Calculated properties

Formula  Space group  System  observed  Functional  Remark  Result
Sb3AsTe3  R-3m  -  -  r²SCAN+rVV10  doubtful  electronic density of states near the Fermi level (within about 0.4 eV) 0.208 states/eV per atom
C2 Ga2 Ta1 V3  P3m1, trigonal  -  -  LDA  -  electronic density of states near the Fermi level (within about 0.4 eV) 0.550 states/eV per atom
Al2 B5 N8 Y1  P3m1, trigonal  -  -  r²SCAN+D3(BJ)-ATM  -  electronic density of states near the Fermi level (within about 0.4 eV) 0.080 states/eV per atom
B2 CoFe  -  -  ordered moment = 2.9 μB (for Fe, ordered alloy, neutron diffraction and magnetometer)  LDA  -  electronic density of states near the Fermi level (within about 0.4 eV) 1.056 states/eV per atom; degree of spin polarisation around E_F -66.19 %; maximum local spin moment 2.680 Bohr magnetons
La2InGa  P4/mmm  -  -  r2SCAN  -  electronic density of states near the Fermi level (within about 0.4 eV) 0.590 states/eV per atom
Ca3 P6 W2  I4/mmm, tetragonal  -  -  HSE06  -  electronic density of states near the Fermi level (within about 0.4 eV) 0.426 states/eV per atom
Pb4 Se7 Zn3  R3m, rhombohedral  -  -  rMS-RPBEl  -  electronic density of states near the Fermi level (within about 0.4 eV) 0.076 states/eV per atom
In3NAs2  P3m1  at 4 GPa  -  SCAN+rVV10  -  electronic density of states near the Fermi level (within about 0.4 eV) 0.103 states/eV per atom